Computed values

formula & space group & theory & result \\
\hline
GaB$_{2}$As$_{3}$ & Cmc2$_{1}$ & PET-MAD-S 1.6 (machine-learned potential) & unit cell volume 389.3 Å³; number of formula units Z 4 \\
Rb$_{2}$PtS$_{2}$ & Immm & r2SCAN & cell volume 264.5 Å³; number of formula units Z 2 \\